Calculated properties

Li2CuHfO4 in I-4m2
functional: r2SCAN
Cu spin moment magnitude (with SOC): 0.52 μ_B

Ag$_4$Au$_4$Ga in #139
functional: r2SCAN
N(E$_F$) with SOC: 0.27 per eV per atom

MnSnSb$_2$O$_8$ in #65
functional: r2SCAN+U
N(E$_F$) with SOC: 0.04 per eV per atom

CoB in #62
functional: PBEsol
remark: doubtful: the average over energy may be far from the value at the Fermi level itself, and can even change the other way
D(E) averaged from about 0.4 eV below to about 0.4 eV above E$_F$: 0.380 states/eV per atom